Ag5In (space group P2/m) by PET-OMAD-S (machine-learned potential) -> cell volume V (6 atoms) 104.0 Å³
rock-salt lead sulfide by PET-OMat-S (machine-learned potential) -> cell volume V (8 atoms) 216.3 Å³
orthorhombic CuHg$_{2}$AlTe$_{4}$ (space group P222$_{1}$, No. 17) by HSE -> unit cell volume 501.0 Å³, number of formula units Z 2, volume per atom 31.31 Å³
cubic LaPb$_{3}$Te$_{4}$ (space group Pm$\bar{3}$m, No. 221) by PET-OMAD-S (machine-learned potential) -> unit cell volume 270.0 Å³, number of formula units Z 1